First-principles data

## ErPd2Si2 [I4/mmm]
r²SCAN results
K0: 145 GPa